Simulation summary

SiSe<sub>2</sub> [I-42d], selenium interstitial (Se<sub>i</sub>) by HSE06 (remark: further charges may be stable) → (2+/0) CTL above the VBM 0.35 eV, (2+/0) CTL below the CBM 2.93 eV, (0/2−) CTL above the VBM 3.04 eV, (0/2−) CTL below the CBM 0.23 eV
orthorhombic Sb<sub>2</sub>Se<sub>3</sub> [Pnma], antimony-site phosphorus (PSb), 4c site (0.03, 0.25, 0.17) by HSE06 (remark: further charges may be stable) → (2+/0) CTL above the VBM 0.30 eV, (2+/0) CTL below the CBM 1.14 eV, (0/2−) CTL above the VBM 1.41 eV, (0/2−) CTL below the CBM 0.04 eV
CaB2C2 [I4/mcm], B vacancy by r2SCAN with HSE06 band edges (remark: further charges may be stable) → (3+/+) CTL above the VBM 0.49 eV, (3+/+) CTL below the CBM 0.50 eV, (+/0) CTL above the VBM 0.97 eV, (+/0) CTL below the CBM 0.03 eV
AlAs, hydrogen–hydrogen complex (H<sub>i</sub>–H<sub>i</sub>) by HSE06 (remark: at or just beyond a band edge in HSE06) → (0/2−) CTL above the VBM 2.17 eV, (0/2−) CTL below the CBM -0.08 eV
ordered ZnTe<sub>0.5</sub>S<sub>0.5</sub> [Cm], vacant sulfur site (VS), site 2a: 0.92 0 0.28 by r2SCAN with HSE06 band edges (remark: further charges may be stable) → (2+/0) CTL above the VBM 0.86 eV, (2+/0) CTL below the CBM 1.24 eV, (0/2−) CTL above the VBM 1.48 eV, (0/2−) CTL below the CBM 0.62 eV
CaSc<sub>2</sub>S<sub>4</sub> [Pnma], vacant sulfur site (VS), 4c site (0.47, 0.25, 0.28) by r2SCAN with HSE06 band edges (remark: further charges may be stable) → (2+/+) CTL above the VBM 2.17 eV, (2+/+) CTL below the CBM 0.10 eV
2H-MoSe<sub>2</sub> [P6<sub>3</sub>/mmc], selenium-site fluorine (FSe) by DD-RSH-CAM (remark: The perfect crystal gains by a distortion that a defect or a carrier set off in another calculation, so it is probably unstable at 0 K, and these numbers are for the undistorted form) → (+/0) CTL above the VBM 0.46 eV, (+/0) CTL below the CBM 0.99 eV
amorphous Te–O (33.3 at.% Te and 66.7 at.% O), oxygen-site sulfur (SO), mean across sites by HSE06 (remark: this method failed its lab check; a learned potential made the glass) → (2+/+) CTL above the VBM 2.04 eV, (2+/+) CTL below the CBM 1.88 eV, (+/0) CTL above the VBM 0.87 eV, (+/0) CTL below the CBM 3.06 eV, (0/−) CTL above the VBM 3.33 eV, (0/−) CTL below the CBM 0.59 eV
amorphous Zr–O (33.3 at.% Zr and 66.7 at.% O), zirconium-site tellurium (TeZr), mean across sites by r2SCAN (remark: the same calculation in HSE06 failed its lab check; a learned potential made the glass) → (2+/+) CTL above the VBM 1.81 eV, (+/0) CTL above the VBM 1.00 eV, (0/−) CTL above the VBM 3.57 eV, (2+/0) CTL above the VBM 1.41 eV
LiTlNd2Mo4O16 [C2/c], Li vacancy by HSE06 (remark: further charges may be stable; 4f levels left out) → (0/−) CTL above the VBM 0.61 eV, (0/−) CTL below the CBM 3.20 eV
Cu<sub>2</sub>InGaO<sub>4</sub> [P-3m1], indium-site tin (SnIn) by r2SCAN with HSE06 band edges → (+/0) CTL above the VBM 1.79 eV, (+/0) CTL below the CBM 0.08 eV
α-Ga<sub>4</sub>GeO<sub>8</sub>, vacant gallium site (VGa), 4i Wyckoff site with reduced coordinates (0.46, 0, 0.28) by r2SCAN with HSE06 band edges → (2−/3−) CTL above the VBM 2.67 eV, (2−/3−) CTL below the CBM 1.58 eV
Zn<sub>3</sub>Se<sub>2</sub>S [Cc], selenium-site fluorine (FSe), site 4a: 0.38 0.25 0.63 by HSE06 → (+/−) CTL above the VBM 2.22 eV, (+/−) CTL below the CBM 0.46 eV
La<sub>4</sub>N<sub>2</sub>Se<sub>3</sub> [C2/c], nitrogen on the selenium site (NSe), 4e site (0, 0.4, 0.25) by HSE06 → (3+/+) CTL above the VBM 0.76 eV, (3+/+) CTL below the CBM 1.63 eV, (+/−) CTL above the VBM 1.08 eV, (+/−) CTL below the CBM 1.31 eV
Na2PbI4 [Cmmm], Te on I's site, site 4g at 0.24 0 0 by HSE06 → (+/0) CTL above the VBM 0.56 eV, (+/0) CTL below the CBM 3.01 eV, (0/−) CTL above the VBM 0.91 eV, (0/−) CTL below the CBM 2.66 eV
BiIrS [P213], N on S's site by r2SCAN with HSE06 band edges → (+/0) CTL above the VBM 0.57 eV, (+/0) CTL below the CBM 0.83 eV, (0/−) CTL above the VBM 0.58 eV, (0/−) CTL below the CBM 0.82 eV
C<sub>4</sub>H<sub>6</sub>N<sub>7</sub>NaO<sub>2</sub> [P2<sub>1</sub>/c], vacant hydrogen site (VH), 4e site (0.49, 0.59, 0.25) by r2SCAN+rVV10 with HSE06 band edges → (+/0) CTL above the VBM 2.76 eV, (+/0) CTL below the CBM 2.27 eV, (0/−) CTL above the VBM 4.21 eV, (0/−) CTL below the CBM 0.82 eV
Ca2BiGaO6 [P21/c], N on O's site, site 4e at 0.36 0.21 0.05 by r2SCAN with HSE06 band edges → (0/−) CTL above the VBM 2.32 eV, (0/−) CTL below the CBM 0.42 eV
MgO [Fm-3m], Al on Mg's site next to a vacancy of O by PBE0 (remark: at or just beyond a band edge in HSE06) → (+/0) CTL above the VBM 7.03 eV, (+/0) CTL below the CBM 0.25 eV
Bi<sub>6</sub>WO<sub>12</sub> [R-3], oxygen-site carbon (CO), 18f site at (0.04, 0.17, 0.88) by HSE06 (remark: further charges may be stable) → (4+/3+) CTL above the VBM 1.12 eV, (4+/3+) CTL below the CBM 2.20 eV, (3+/2+) CTL above the VBM 1.26 eV, (3+/2+) CTL below the CBM 2.07 eV, (2+/2−) CTL above the VBM 1.93 eV, (2+/2−) CTL below the CBM 1.40 eV
amorphous Al–O (40 at.% Al and 60 at.% O), vacant oxygen site (VO), mean across sites by HSE06 (remark: this method failed its lab check; a learned potential made the glass) → (2+/0) CTL above the VBM 3.93 eV, (2+/0) CTL below the CBM 1.54 eV, (0/2−) CTL above the VBM 5.37 eV, (0/2−) CTL below the CBM 0.09 eV
β-Si<sub>3</sub>N<sub>4</sub> [P6<sub>3</sub>/m], carbon–titanium complex (CSi–TiSi) by PBE0 → (+/0) CTL above the VBM 1.15 eV, (0/−) CTL above the VBM 3.72 eV, (−/2−) CTL above the VBM 4.57 eV, (2−/3−) CTL above the VBM 5.29 eV
Tl<sub>3</sub>Cu<sub>3</sub>Ta<sub>2</sub>S<sub>8</sub> [C2], vacant sulfur site (VS), 4c site (0.17, 1.0, 0.93) by DD-RSH-CAM (remark: further charges may be stable) → (−/2−) CTL above the VBM 2.91 eV, (−/2−) CTL below the CBM 0.19 eV
CaAl2O(BO3)2 [R-3c], Si on Al's site by r2SCAN with HSE06 band edges → (+/0) CTL above the VBM 5.05 eV, (+/0) CTL below the CBM 1.54 eV